According to GGA-PBEsol, DyCu4In (F-43m) has a mean linear thermal expansion at 300 K in the full quasi-harmonic approximation by PBEsol of 15.8 10⁻⁶/K, a share of the other modes' expansion at 300 K that stiffening modes cancel, by PBEsol of 0.0 % and a mismatch with 21 × 10⁻⁶/K of the mean linear thermal expansion at 300 K by PBEsol of 6.5 10⁻⁶/K.

At the HSE06@PBE level, magnesium beryllium selenide (MgBeSe2) (P3m1) shows a calculated band gap of 3.62 eV.

At the GGA-PBE level, chromium chloride (CrCl3) (R-3) shows a formation energy of -1.19 eV per atom. Experimentally, CrCl3 (phase not stated) has a formation enthalpy of -133 kcal/mol (298 K).

According to GGA-PBEsol, TaMoN2 (P63/mmc) has a lowest optical phonon at the zone centre (negative if imaginary) of 114.0 cm⁻¹.